{"compound": "monoclinic Tl₃Mn₂HfTe₆", "space_group": "C2/m, No. 12", "method": "r2SCAN+rVV10", "field gradient Vzz (Mn) [×10²¹ V/m²]": -0.22, "field gradient's asymmetry (Mn)": 0.31, "quadrupole coupling size (Mn) [MHz]": 1.77, "highest NQR line (Mn) [MHz]": 0.522, "field gradient Vzz (Hf) [×10²¹ V/m²]": 1.08, "field gradient's asymmetry (Hf)": 0.10}